First-principles data

formula & symmetry & functional & remark & result \\
\hline
BaPbZr$_{2}$O$_{6}$ & Pmm2 & DFT (LDA) & - & volume of the unit cell 142.7 Å³; number of atoms in the cell 10 \\
beta-LiPb & Pm-3m & MACE-MPA-0 (machine-learned potential) & - & conventional cell volume 45.70 Å³; number of formula units Z 1 \\
Rb$_{2}$In$_{2}$(Te$_{4}$O$_{10}$)(TeO$_{3}$)$_{2}$ & P-1 & revPBE & - & cell volume (Z = 1) 515.1 Å³ \\
Fe$_{3}$Co$_{2}$ & R-3m & DFT (r2SCAN) & - & unit-cell volume (hexagonal axes) 171.9 Å³; number of atoms in the cell 15 \\
SiGe & P3m1 & DFT (LDA) & - & cell volume (6 atoms) 123.7 Å³ \\
W$_{2}$Mo$_{2}$SeTe$_{7}$ & Cm & rev-vdW-DF2 & - & conventional cell volume 595.9 Å³; number of formula units Z 2 \\
BaSrSn4O6 & Amm2 & hybrid DFT (HSE06) & - & cell volume V 476.3 Å³; number of formula units Z 2 \\
TaW$_{2}$Mo & Immm & r²SCAN+SOC & - & unit cell volume 130.1 Å³; number of formula units Z 2 \\
Nb2MnSi6 & C222 & MACE-MPA-0 (machine-learned potential) & - & volume of the conventional unit cell 248.5 Å³; number of formula units Z 2 \\
NaCuSe & Cmme & DFT (r2SCAN) & doubtful: it relaxed to a cell whose proportions differ from the given one's by over 8% & volume of the conventional unit cell 295.5 Å³; number of formula units Z 4 \\
WCu$_{2}$ & P6/mmm & hybrid DFT (HSE06) & - & unit cell volume (3 atoms) 39.05 Å³; volume per atom 13.02 Å³ \\
Cs$_{3}$Bi$_{2}$I$_{6}$Cl$_{3}$ & P-3m1 & PBE0 & - & volume of the unit cell (14 atoms) 620.2 Å³ \\